Computed values

| Crystal | Symmetry | Method | Remark | Result |
|---|---|---|---|---|
| Hf$_{19.2}$Si$_{19.2}$O$_{30.8}$N$_{30.8}$ glass | - | r2SCAN+rVV10 | a learned potential made the glass | isochoric specific heat capacity from harmonic phonons at 100 K 0.126 J/g·K; isochoric specific heat capacity from harmonic phonons at 150 K 0.193 J/g·K; isochoric specific heat capacity from harmonic phonons at 200 K 0.250 J/g·K; isochoric specific heat capacity from harmonic phonons at 250 K 0.297 J/g·K; isochoric specific heat capacity from harmonic phonons at room temperature 0.335 J/g·K; isochoric specific heat capacity from harmonic phonons at 400 K 0.389 J/g·K |
| Ca$_2$Rh$_3$GaSi$_4$ | P$\bar{4}$m2, #115 | r2SCAN | - | spectral width of the hyperbolic regime 0.00 eV; avg. Im ε$_{inter}$ for λ from 800 to 2500 nm 39 |